Calculated properties

Crystal & Symmetry & Functional & Result \\
\hline
CoPt3Fe4 & C2/m & PBEsol & volume of the unit cell 206.8 Å³; number of formula units Z 2 \\
AlB2-type CrB₂ & P6/mmm & PBE & volume of the unit cell (Z = 1) 23.04 Å³; volume per atom 7.680 Å³ \\
intermetallic HfNi₂Zn & P4/mmm & PBEsol & volume of the unit cell 54.48 Å³; number of formula units Z 1 \\
intermetallic Ba₃Sn₂ & P4₃2₁2 & PBEsol & volume of the unit cell 759.9 Å³; number of atoms in the cell 20; volume per atom 38.00 Å³ \\
dry ice (CO₂) & - & rev-vdW-DF2 & volume of the unit cell (Z = 4) 170.2 Å³ \\
NbP (niobium phosphide) & I4₁md & LDA & volume of the unit cell 122.5 Å³; number of formula units Z 4 \\
Cs₄Mg₂Cd₂SbAs₃ & Fmm2 & LDA & volume of the unit cell (48 atoms) 1445 Å³ \\
CsBrF₂ & R3̄m & OFR2 & volume of the unit cell (hexagonal axes, 12 atoms) 270.4 Å³ \\
intermetallic HfRhPtZn & I4̄m2 & PBEsol & volume of the unit cell (8 atoms) 122.9 Å³; volume per atom 15.36 Å³ \\
AgSc₃As₂Se₂ & P4̄m2 & rMS-RPBEl & volume of the unit cell 230.0 Å³; number of atoms in the cell 8 \\
NbS & P4/nmm & PBEsol & volume of the unit cell 61.03 Å³; number of formula units Z 2 \\
Pb₃Sn₂GeTe₆ & C2/m & r2SCAN+rVV10 & volume of the unit cell (Z = 2) 768.2 Å³ \\
CsNa₂PS₄ & I4̄2m & r2SCAN & volume of the unit cell 437.1 Å³; number of formula units Z 2; volume per atom 27.32 Å³ \\
LuIn2GaO6 & R3 & MACE-MPA-0+D3(BJ) (machine-learned potential) & volume of the unit cell (hexagonal axes) 366.2 Å³; number of atoms in the cell 30; volume per atom 12.21 Å³ \\
TlAgHfTe3 & P21/m & r2SCAN & volume of the unit cell (Z = 2) 367.4 Å³ \\
Ac₂PbSe (actinium lead selenide) & I4₁/amd & r2SCAN+rVV10 & volume of the unit cell (Z = 4) 579.4 Å³ \\
NaLi₃I₄ (sodium lithium iodide) & Pm3̄m & PBEsol & volume of the unit cell 221.7 Å³; number of formula units Z 1 \\
AgMgHBr₂ & P2/m & MACE-MPA-0 (machine-learned potential) & volume of the unit cell (5 atoms) 110.6 Å³ \\
intermetallic AgAuSn & F4̄3m & AM05 & volume of the unit cell (Z = 4) 263.1 Å³ \\
C₆H₁₈Cl₄P₂Si & P2₁/c & r2SCAN+D3(BJ) & volume of the unit cell (Z = 2) 673.2 Å³ \\
Th3P4-type Nd₃Se₄ & - & r2SCAN+rVV10 & volume of the unit cell 703.1 Å³; number of formula units Z 4 \\
Ge₃As₄ & Fd3̄m & SevenNet-0 (machine-learned potential) & volume of the unit cell 1289 Å³; number of formula units Z 8; volume per atom 23.01 Å³ \\
BaRuCoAs2 & I-4m2 & r2SCAN & volume of the unit cell 205.1 Å³; number of formula units Z 2; volume per atom 20.51 Å³ \\
Ti₂TaGe (titanium tantalum germanide) & Fm3̄m & MS-B86bl & volume of the unit cell (Z = 4) 257.4 Å³ \\
Nd₂PdO₄ (neodymium palladium oxide) & I4/mmm & r2SCAN & volume of the unit cell (14 atoms) 198.5 Å³ \\
rock-salt TaC & Fm-3m & r2SCAN & volume of the unit cell 89.17 Å³; number of formula units Z 4; volume per atom 11.15 Å³ \\
YCd₂Ge₂ (yttrium cadmium germanide) & P3̄m1 & PBE & volume of the unit cell 118.5 Å³; number of atoms in the cell 5; volume per atom 23.71 Å³ \\
Sc₄Sn₂C (scandium tin carbide) & I4/mmm & r2SCAN & volume of the unit cell (Z = 2) 296.2 Å³; volume per atom 21.16 Å³ \\
C₄H₆AgF₆N₂Sb & P2₁/c & r2SCAN+rVV10 & volume of the unit cell (40 atoms) 480.4 Å³; volume per atom 12.01 Å³ \\
InGa₅P₂Sb₄ & P3m1 & PBEsol & volume of the unit cell (Z = 1) 318.6 Å³ \\
Hg2GeTe4 & I-4 & HSE06 & volume of the unit cell (14 atoms) 468.6 Å³; volume per atom 33.47 Å³ \\
ZnGePSb & I2₁2₁2₁ & PBEsol & volume of the unit cell 377.6 Å³; number of atoms in the cell 16 \\